DFT results

Task: estimate the r2SCAN result for AgCr2Li3O8 [No. 81].
Answer: density 3.21 g/cc, formation energy with respect to competing phases 46 meV/atom and energy of cohesion 4.52 eV atom⁻¹

Task: estimate the r2SCAN result for NpAsSe [P21/m].
Answer: density 9.15 g/cc, formation energy with respect to competing phases -92 meV/atom, energy of cohesion 4.76 eV atom⁻¹ and DOS at EF 0.06 per eV per atom

Q: What does PBE give for Cs2PdI2Cl4 [I4/mmm]?
A: The density is 4.02 g/cc, the formation energy with respect to competing phases is 6 meV/atom and the energy of cohesion is 2.63 eV atom⁻¹.

Task: estimate the r2SCAN+U result for CdFeMo2O8 [I-4].
Answer: density 5.74 g/cc

Q: What does r2SCAN give for Ca4Ga3Te [No. 63]?
A: The density is 3.67 g/cc, the formation energy with respect to competing phases is 31 meV/atom, the energy of cohesion is 3.24 eV atom⁻¹ and the DOS at EF is 0.55 per eV per atom.

Q: What does r2SCAN+U+rVV10 give for Br4CsV [No. 127]?
A: The density is 4.17 g/cc.

Task: estimate the r2SCAN result for CuTi2O5 [C2/m].
Answer: density 4.42 g/cc and formation energy with respect to competing phases 167 meV/atom

Task: estimate the r2SCAN result for F2Na2O5Ta2 [No. 46].
Answer: density 5.98 g/cc, formation energy with respect to competing phases 24 meV/atom and energy of cohesion 6.14 eV atom⁻¹
Experimentally, F2Na2O5Ta2 (β, C2/m) has a density of 6.02 g/cm³ (direct density measurement).

Task: estimate the r2SCAN result for LiNaS2Zn [No. 119].
Answer: density 2.82 g/cc and energy of cohesion 3.19 eV atom⁻¹
When LiNaS2Zn (P-3m1) is measured, the density is 2.885 g/cm³ (calculated from X-ray cell).

Task: estimate the PBE result for MgS2Zn [No. 92].
Answer: density 2.82 g/cc, formation energy with respect to competing phases 41 meV/atom and energy of cohesion 3.27 eV atom⁻¹

Task: estimate the r2SCAN+rVV10 result for PbThF6 [P-6].
Answer: density 6.96 g/cc and energy of cohesion 5.61 eV atom⁻¹

Task: estimate the PBEsol result for BaLi [No. 221].
Answer: density 2.955 g/cc, ⟨dNN⟩ 3.748 angstrom, average distance from Ba to its 8 nearest neighbors 3.748 angstrom and average distance from Li to its 8 nearest neighbors 3.748 angstrom